Computed values

Task: estimate the r2SCAN+rVV10 result for Tl2SnCl5F [I4mm, #107].
Answer: ab-plane effective electron mass 0.50 mₑ and electron effective mass along c 0.59 mₑ

Q: What does HSE06+D3(BJ) give for Cu2SnTe3 [P2_1/m, #11]?
A: The calculated band gap is 0.00 eV.

Q: What does DFT (r2SCAN) give for a Ta2GaC(10-11) slab [R3m, #160] (Ta termination above C and, on the other side, Ta termination above Ga)?
A: The surface energy γ̄ (mean of top and bottom surfaces) is 2.81 J/m2 and the half the trace of the mean surface stress tensor (tensile positive) is 1.6 N/m.

Q: What does r2SCAN+rVV10 give for IrF5 [C2/c, #15]?
A: The bulk modulus B is 28 GPa.

Q: What does DFT (r2SCAN) give for HoAu3Al7 [R-3c, #167]?
A: The heat of formation is -0.56 eV per atom.

Task: estimate the r2SCAN+rVV10 result for KAgYCl6 [C2, #5].
Answer: magnetic moment 0.00 μB/atom

Q: What does DFT (r2SCAN) give for V2Cr2C3 [C2/m, #12]?
A: The rigidity modulus is 137 GPa, the E is 334 GPa, the Poisson ratio is 0.22, the density is 5.84 g/cc, the modulus of hydrostatic compression is 199 GPa and the universal elastic anisotropy index is 0.43.

Task: estimate the r2SCAN+rVV10 result for CeSe2Br2 [C2/m, #12].
Answer: energy above hull (E_hull) 66 meV atom⁻¹, cohesive energy 4.03 eV per atom and density 4.89 g/cc

Q: What does DFT (r2SCAN) give for fergusonite SmNbO4?
A: The average Bader volume of Sm is 14.5 Å3, the average Bader volume of Nb is 9.7 Å3 and the average Bader volume of O is 13.3 Å3.

Task: estimate the DFT (r2SCAN) result for Ti3Fe4Ge2Si2 [Immm, #71].
Answer: heat of formation -0.45 eV per atom

Q: What does hybrid DFT (HSE06) give for AcZnSbO5 [C2/c, #15]?
A: The calculated band gap is 4.02 eV.

Task: estimate the r2SCAN with spin–orbit coupling result for Y2OSe2 [Ibam].
Answer: r2SCAN band gap with spin-orbit coupling 0.81 eV

Q: What does DFT (r2SCAN) give for Nd4Ge3S12 [R3c, #161]?
A: The electron DOS effective mass is 7.1 mₑ, the effective conduction band density of states (300 K) is 4.7e+20 cm⁻³, the energy of the next conduction band above the lowest one is 0.00 eV, the hole effective mass is 1.9 mₑ, the hole density-of-states effective mass is 3.4 mₑ and the Nv at 300 K is 1.6e+20 cm⁻³.

Task: estimate the DFT (r2SCAN) result for Pt3AlSi5 [C2/c, #15].
Answer: unscreened Drude plasma energy 4.94 eV, minimum unscreened ħω_p over polarizations 4.78 eV, lowest plasmon energy 20.92 eV, localised surface plasmon Q factor (−ε1/ε2) for 633 nm light 0.10, solar energy absorption of an opaque layer 46 % and visible light transmittance of a 10 nm film 47 %

Task: estimate the DFT (r2SCAN) result for L12 Ni3Ge [Pm-3m, #221].
Answer: energy below which phonons contribute half of the electrical resistivity at 77 K 14 meV

Q: What does DFT (r2SCAN) give for Ca3Ag8Au [R3m]?
A: The volume-normalized absorption cross section of a small nanosphere in water (400–700 nm) is 45 μm²/μm³ and the volume-normalized absorption cross section of a small nanosphere in water (700–1350 nm) is 3.0 μm²/μm³.

Q: What does DFT (r2SCAN) give for BaZrGe2O7 [C2, #5] (at a temperature of 600 K)?
A: The 3rd-order/2nd-order force ratio in percent for thermal displacements with classical statistics is 22, the four-phonon scattering as a percentage of all scattering of heat-carrying phonons is 14 and the coherences' conductivity κC as a percentage of total lattice thermal conductivity is 24.

Q: What does DFT (r2SCAN) give for a SrP7(10-2) slab [P2_1/c, #14] (Sr termination above P)?
A: The isotropic surface stress f (tensile positive) is 0.2 N/m.

Q: What does DFT (r2SCAN) give for Ta2NiP [Amm2, #38]?
A: The Vzz(Ni) is -2.23 ×10²¹ V/m², the Ni-site field-gradient asymmetry parameter is 0.91, the Ni quadrupolar coupling constant CQ (absolute value) is 8.75 MHz, the highest zero-field quadrupole resonance frequency of the Ni nuclei is 4.95 MHz, the Vzz(P) is -1.24 ×10²¹ V/m² and the P-site field-gradient asymmetry parameter is 0.80.

Q: What does DFT (r2SCAN) give for pyrochlore Y2Zr2O7?
A: The pressure shift rate of the highest-frequency vibrational mode is 4.4 cm-1/GPa, the Grüneisen constant of the highest-frequency vibration is 1.00, the minimum mode Grüneisen parameter for frequencies at or above 50 cm-1 is -0.8 and the modulus of volume elasticity is 177 GPa.

Q: What does DFT (r2SCAN) give for Zn2VO3(PO4) [Cm, #8]?
A: The conduction-band effective mass along b is 5.3 mₑ, the me* at 22° from the ab-plane normal is 6.0 mₑ and the electron effective mass along an axis tilted 10 degrees from [10−1] is 9.6 mₑ.

Task: estimate the r2SCAN+rVV10 result for C18H10Cd2N4O12 [C2/m].
Answer: energy above hull (E_hull) 261 meV atom⁻¹, cohesive energy 5.24 eV per atom and density 2.44 g/cc

Q: What does PBEsol+DMFT give for MgVRh4Ga2 [P4/mmm, #123]?
A: The largest long-lived d-shell local moment in the paramagnetic state is 0.737 μ_B, the largest unscreened (instantaneous) d-shell local moment is 1.873 μ_B and the m*/m_band is 1.427.

Task: estimate the optB88-vdW result for ordered ZnS0.25Te0.75 [P3m1, #156].
Answer: lowest q = 0 optical phonon frequency ν_opt (minus sign if imaginary) 59.98 cm-1